| crystal | symmetry | method | result |
|---|---|---|---|
| MgGeP2 | I-42d | HSEsol | conventional cell volume 345.9 Å³; number of atoms in the cell 16 |
| BiInSe$_{3}$ | #160 | r2SCAN+rVV10 | volume of the conventional unit cell (hexagonal axes) 407.6 Å³; number of formula units Z 3 |
| Ca$_{3}$Co$_{5}$AlSi$_{6}$ | #25 | r2SCAN | volume of the unit cell (Z = 1) 227.7 Å³; volume per atom 15.18 Å³ |
| SiI$_{2}$Cl | #12 | r2SCAN | volume of the unit cell (16 atoms) 664.6 Å³ |
| AgBi | #51 | PBEsol | conventional cell volume (Z = 4) 191.2 Å³ |
| YZrPt4 | F-43m | PBEsol | unit cell volume 423.8 Å³; number of formula units Z 4 |
| TaPt$_{6}$Zn | #123 | r2SCAN | unit-cell volume (8 atoms) 121.5 Å³ |
| cubic barium titanate | - | SevenNet-l3i5 (machine-learned potential) | unit cell volume 65.69 Å³; number of atoms in the cell 5 |
| LuFe$_{6}$Sn$_{6}$ | #191 | r2SCAN | cell volume V 225.2 Å³; number of formula units Z 1; volume per atom 17.32 Å³ |
| Sr$_{2}$HoSbO$_{6}$ | #225 | r2SCAN | volume of the conventional unit cell (Z = 4) 568.8 Å³; volume per atom 14.22 Å³ |
| MgZn$_{2}$O$_{3}$ | #44 | PBE | cell volume (Z = 2) 147.7 Å³ |
| ordered MgHf$_{0.5}$Zr$_{0.5}$O$_{3}$ | #123 | PBE | volume of the conventional unit cell (10 atoms) 136.6 Å³ |